crystal, symmetry, system, method, result
Ba2 In1 Se5 Y1, Cmc21, hydrogen at an interstitial site, "the study of a defect (r²SCAN+rVV10, against HSE06's band edges)", defect formation energy at mid-gap under the most favorable growth conditions 1.22 eV; formation energy of H_i⁺ at the VBM 0.20 eV
delafossite CuRhO2, -, hydrogen at an interstitial site, "the study of a defect (r²SCAN, against HSE06's band edges)", defect formation energy at mid-gap under the most favorable growth conditions 1.59 eV; formation energy of H_i⁺ at the VBM 0.94 eV
CsCl-type thallium iodide, Pm-3m, tellurium replacing iodine, "the study of a defect (r²SCAN+rVV10, against HSE06's band edges)", defect formation energy at mid-gap under the most favorable growth conditions 0.73 eV
Al1 Li2 Mg2 P3, Imm2, hydrogen at an interstitial site, "the study of a defect (r²SCAN, against HSE06's band edges)", defect formation energy at mid-gap under the most favorable growth conditions 1.46 eV; formation energy of H_i⁺ at the VBM 0.36 eV
Cs3AlTe3, P21/c, Sb on Te's site, "the study of a defect (r²SCAN+rVV10, against HSE06's band edges)", defect formation energy at mid-gap under the most favorable growth conditions 0.41 eV
Be1 S2 Zn1, Pna21, phosphorus replacing sulfur, "the study of a defect (r²SCAN+rVV10, against HSE06's band edges, with one trapped carrier's self-interaction removed)", defect formation energy at mid-gap under the most favorable growth conditions 0.46 eV
B2 O10 Rb2 Si3, I212121, fluorine replacing oxygen, "the study of a defect (r²SCAN, against HSE06's band edges)", defect formation energy at mid-gap under the most favorable growth conditions 0.41 eV
Bi3 O8 Re1, I213, nitrogen replacing oxygen, "the study of a defect (r²SCAN, against HSE06's band edges)", defect formation energy at mid-gap under the most favorable growth conditions 2.21 eV
As2 K2 Si1, Ibam, germanium replacing arsenic, "the study of a defect (r²SCAN+rVV10, against HSE06's band edges, with one trapped carrier's self-interaction removed)", defect formation energy at mid-gap under the most favorable growth conditions 0.59 eV
SnGeS3, P21/c, P on S's site, "the study of a defect (r²SCAN+rVV10, against HSE06's band edges, with one trapped carrier's self-interaction removed)", defect formation energy at mid-gap under the most favorable growth conditions 0.34 eV
Li1 Na1 O2, P63/mmc, hydrogen at an interstitial site, "the study of a defect (r²SCAN, against HSE06's band edges)", defect formation energy at mid-gap under the most favorable growth conditions 0.92 eV
Cs2 F6 Pd1, Fm-3m, hydrogen at an interstitial site, "the study of a defect (r²SCAN+rVV10, against HSE06's band edges)", "defect formation energy at mid-gap under the most favorable growth conditions 0.87 eV; ΔE_form(H_i, q = +1, E_F = E_VBM) for a H2 gas reservoir -2.00 eV"
CuI (copper(I) iodide), R3m, tellurium replacing iodine, "the study of a defect (r²SCAN, against HSE06's band edges)", defect formation energy at mid-gap under the most favorable growth conditions 0.03 eV
Be1 Se2 Zn1, I-42d, lithium replacing beryllium, "the study of a defect (r²SCAN+rVV10, against HSE06's band edges, with one trapped carrier's self-interaction removed)", defect formation energy at mid-gap under the most favorable growth conditions -0.24 eV
Cd1 Mg1 Te2, R3m, hydrogen at an interstitial site, "the study of a defect (r²SCAN, against HSE06's band edges)", defect formation energy at mid-gap under the most favorable growth conditions 2.03 eV
O8 Pt1 V2 Zn1, C2/m, nitrogen replacing oxygen, "the study of a defect (r²SCAN, against HSE06's band edges)", defect formation energy at mid-gap under the most favorable growth conditions 4.47 eV; acceptor-related emission peak energy 1.22 eV; classical energy barrier to non-radiative capture at the defect 0.75 eV
Cd1 P14 Pb1, Pnma, hydrogen at an interstitial site, "the study of a defect (r²SCAN, against HSE06's band edges)", defect formation energy at mid-gap under the most favorable growth conditions 1.35 eV; formation energy of H_i⁺ at the VBM 0.30 eV